v2-sregTM gives Ni7CoB4 [#38] a N(E) within ~0.4 eV of EF of 0.669 states/eV per atom, a spin polarization near the Fermi level of -9.04 % and a maximum local spin moment of 0.888 μ_B.
r²SCAN gives InGaP2 [C2/m] a N(E) within ~0.4 eV of EF of 0.470 states/eV per atom and a highest Gamma-point phonon wavenumber of the calculated cell of 268.0 cm⁻¹.
WC gives Cu-site Ni (Ni_Cu) (3-fold site) in Cu3TiO4 [#8] (sublattice concentration 1/9) a N(E) within ~0.4 eV of EF of 0.339 states/eV per atom, a spin polarization near the Fermi level of -7.71 %, a total spin moment ms of the cell of 2.046 μ_B and a maximum local spin moment of 1.569 μ_B.
HSE06 gives Sb substituting for Al (site 1 of 3) in WAl5 [P6322] (1 in 30) a N(E) within ~0.4 eV of EF of 0.191 states/eV per atom.
PBEsol predicts that AuCu3-type YTl3 [Pm-3m] (on the lattice of UTl3) has a N(E) within ~0.4 eV of EF of 0.506 states/eV per atom and a highest Gamma-point phonon wavenumber of the calculated cell of 141.2 cm⁻¹.
r²SCAN+D3(BJ) gives Sn-site In (In_Sn) in TaSnTiSe6 [#156] (sublattice concentration 1/4) a N(E) within ~0.4 eV of EF of 0.372 states/eV per atom.
r²SCAN predicts that ordered Ta0.25Nb0.75Zn3 [#187] has a N(E) within ~0.4 eV of EF of 0.531 states/eV per atom.
PBEsol gives In3Rh2Ru [#139] ((001) plane strained biaxially by +1.5%) a N(E) within ~0.4 eV of EF of 0.357 states/eV per atom, a ΔE vs. the undeformed cell of 5.375 meV/atom and a mean in-plane stress σ∥ (positive = tensile) of 3.679 GPa.